First-principles data

| formula | symmetry | system | theory | remark | result |
|---|---|---|---|---|---|
| CoFeMoPb | No. 216 | - | r2SCAN | - | ΔHf 0.57 eV per atom |
| IrPtSe₄ | No. 10 | - | r2SCAN+rVV10 | metallic, and in good metals electrons carry most of the heat | ratio of bulk to shear moduli (K/G) 1.86; longitudinal speed of sound 3.52 km/s; transverse sound velocity 1.97 km/s; Debye sound velocity vD 2.19 km/s; θ_Debye 240 K; minimum lattice thermal conductivity 0.56 W/m-K |
| Cu₂GaInTe₄ | No. 121 | calculated at 300 K | r2SCAN+rVV10 | - | frequency ω at which the normalized cumulative κL of 100 nm grains reaches 50% 46 cm-1; frequency ω at which the normalized cumulative κL of 100 nm grains reaches 90% 97 cm-1 |
| Au₂Mo₃V₃ | No. 155 | - | optB88-vdW | doubtful | N(E) within ~0.2 eV of EF 1.211 states/eV per atom |
| BaMgPt₂Sn | No. 119 | - | r2SCAN | - | imaginary part of the interband dielectric function at 3 eV 9.2; imaginary part of the interband dielectric function at 5 eV 4.5 |
| La₃MnNi₈ | No. 160 | - | r2SCAN with spin–orbit coupling | - | net spin magnetization 0.33 T |
| ZnCrO4 | Cmcm | - | r2SCAN | - | me* 2.30 m0 |
| SrMg₂As₂(0001) (P3̄m1)/TiO₂(100) (P4₂/mnm) interface | - | - | r2SCAN+rVV10 with HSE06 band edges | - | VBM of the film relative to the substrate 2.90 eV; CBM of the film relative to the substrate 1.38 eV |
| NpPuS₃ | No. 62 | - | r2SCAN | - | Np 6d PDOS at EF (states/eV/Np atom) 0.008; Np 5f PDOS at EF (states/eV/Np atom) 0.15; Pu 6d PDOS at EF (states/eV/Pu atom) 0.008; Pu 5f PDOS at EF (states/eV/Pu atom) 0.076; S 3p PDOS at EF (states/eV/S atom) 0.017 |
| Ga₂Ni₂Sr | No. 129 | - | r2SCAN | - | shear modulus μ 26.8 GPa; Young's modulus of elasticity 72.8 GPa; lateral contraction ratio ν 0.36; ρ_calc 6.50 g/cm³; bulk modulus B 85.6 GPa; universal anisotropy index A^U 1.2 |
| CuDyPb | No. 186 | - | HSE06 | - | calculated energy band gap 0.00 eV |
| zincblende aluminium phosphide | No. 216 | V_Al defect | r2SCAN with HSE06 band edges | further charges may be stable | zero-phonon energy for electron capture at a centre of charge 0 1.24 eV; lattice reorganization energy λ (e⁻ capture, initial q = 0) 0.35 eV; mean phonon energy Eph for capture of an electron by the 0 charge state 32 meV; lower limit on the Huang–Rhys factor for electron capture by a center of charge 0 10.8; classical electron capture barrier for charge state 0 0.57 eV; photoluminescence peak energy for radiative recombination of a conduction-band electron with the defect in charge state 0 0.89 eV |